Task: estimate the r2SCAN result for neptunium-237 Mössbauer spectra of K2AcNpO6 in P21/c, no. 14.
Answer: isomer shift against NpAl2 (Np) -83 mm/s, quadrupole coupling (Np) 4.86 mm/s, field gradient Vzz (Np) 2.48 ×10²¹ V/m² and field gradient's asymmetry (Np) 0.90

Q: What does r2SCAN+rVV10 give for neptunium-237 Mössbauer spectra of NpBrClF in R3m, no. 160?
A: The isomer shift against NpAl2 (Np) is 35 mm/s.

Task: estimate the r2SCAN+rVV10 result for neptunium-237 Mössbauer spectra of Ba2NpSnS6 in P21/c, no. 14.
Answer: isomer shift against NpAl2 (Np) -5 mm/s

Task: estimate the r2SCAN result for neptunium-237 Mössbauer spectra of NpAu2Si2 in I4/mmm, no. 139.
Answer: isomer shift against NpAl2 (Np) 27 mm/s

Task: estimate the r2SCAN+rVV10 result for neptunium-237 Mössbauer spectra of Rb3NpS4 in P2/c, no. 13.
Answer: isomer shift against NpAl2 (Np) -20 mm/s

Q: What does r2SCAN give for neptunium-237 Mössbauer spectra of Li2CeNpSe4 in P2/m, no. 10?
A: The isomer shift against NpAl2 (Np) is 22 mm/s.